Computed values

With WC, we obtain for wurtzite CdO a unit cell volume (4 atoms) of 65.17 Å³. Calculations on paramontroseite VO2 (Pnma, orthorhombic) with r2SCAN yield a unit cell volume (Z = 4) of 126.6 Å³. Calculations on ilmenite-type ZnGeO3 (R-3) with r2SCAN yield a unit cell volume (hexagonal axes) of 295.8 Å³ and a number of formula units Z of 6. Calculations on lead tin fluoride (PbSnF4) (C222_1, orthorhombic) with PET-OMAD-S (machine-learned potential) yield a unit cell volume of 420.9 Å³ and a number of formula units Z of 4.